With PBEsol, we obtain for Ni2Co3Pd [P-6m2] (remark: another spin order may be lower) a total magnetic moment of 6.85 μB per formula unit.

With MS-B86bl, we obtain for V3Au5 [Amm2] (remark: another spin order may be lower) a total magnetic moment of 6.77 μB per formula unit.

Calculations on ZnMg2O3 [No. 71] with r2SCAN yield a total magnetic moment of 0.00 μB per formula unit.

With r2SCAN, we obtain for RhTcYB2 [No. 43] a total magnetic moment of 0.00 μB per formula unit.

Calculations on fluorite-type LuH2 [Fm-3m] with PBE yield a total magnetic moment of 0.00 μB per formula unit.

With r²SCAN+rVV10, we obtain for Pd2IBrCl2 [No. 1] a total magnetic moment of 0.00 μB per formula unit.

Calculations on PuHg2O5 [No. 15] with r2SCAN yield a total magnetic moment of 2.0 μB per formula unit.

With r2SCAN, we obtain for AlMn3Hf2 [No. 194] a total magnetic moment of 0.00 μB per formula unit.

Calculations on Ca2Sn3O8 [C2/m] with r2SCAN yield a total magnetic moment of 0.00 μB per formula unit.

Calculations on V2Ni2CoO8 [No. 64] with PBE+U yield a total magnetic moment of 0.00 μB per formula unit.

With WC, we obtain for Ni2Pt3Co2Pd [No. 99] (remark: another spin order may be lower) a total magnetic moment of 6.61 μB per formula unit.

Calculations on VCa2O4 [No. 139] with rMS-RPBEl (remark: other calculations of this phase find no net moment) yield a total magnetic moment of 0.99 μB per formula unit.

With r2SCAN, we obtain for Rh4GeSb3 [No. 6] a total magnetic moment of 0.00 μB per formula unit.

With r²SCAN+rVV10, we obtain for MoTiLi2O6 [No. 34] a total magnetic moment of 0.00 μB per formula unit.

With r2SCAN, we obtain for ZrY2N3 [No. 139] a total magnetic moment of 0.00 μB per formula unit.

With r2SCAN, we obtain for Zr3ON3 [No. 217] a total magnetic moment of 0.00 μB per formula unit.

Calculations on Co2YSi2 [No. 139] with r2SCAN yield a total magnetic moment of 0.00 μB per formula unit.

Calculations on B1 sodium hydride with r2SCAN yield a total magnetic moment of 0.00 μB per formula unit.

With r²SCAN+rVV10, we obtain for monoclinic ScSr2SbO6 a total magnetic moment of 0.00 μB per formula unit.

With r2SCAN, we obtain for PtLi2Si3 [No. 194] a total magnetic moment of 0.00 μB per formula unit.

Calculations on NiBi8Si7O28 [No. 1] with r2SCAN yield a total magnetic moment of 0.00 μB per formula unit.

Calculations on Ag6LiF12 [No. 148] with r2SCAN (remark: the magnetic order is undecided) yield a total magnetic moment of 5.00 μB per formula unit.

With r2SCAN, we obtain for NiLi2Ge [No. 194] a total magnetic moment of 0.00 μB per formula unit.

With r2SCAN, we obtain for Pb2Fe [No. 140] a total magnetic moment of 2.83 μB per formula unit.

Calculations on Tc2Lu5O12 [No. 12] with r2SCAN yield a total magnetic moment of 1.00 μB per formula unit.

With r²SCAN+rVV10, we obtain for AlMn3As3 [No. 20] a total magnetic moment of 0.00 μB per formula unit.

With PBEsol, we obtain for Ru3Pa2Si [No. 166] a total magnetic moment of 0.00 μB per formula unit.

With r2SCAN, we obtain for HfAu2MgO4 [No. 60] a total magnetic moment of 0.00 μB per formula unit.

Calculations on nickel(II) selenate [No. 63] with r²SCAN+rVV10 yield a total magnetic moment of 0.00 μB per formula unit.

With r2SCAN, we obtain for Pd5Au6Sb [P4/mmm] a total magnetic moment of 0.00 μB per formula unit.

Calculations on Zr3GeO8 [P-43m] with r2SCAN yield a total magnetic moment of 0.00 μB per formula unit.

Calculations on Ni2GaSe2S [Cc] with r2SCAN yield a total magnetic moment of 0.00 μB per formula unit.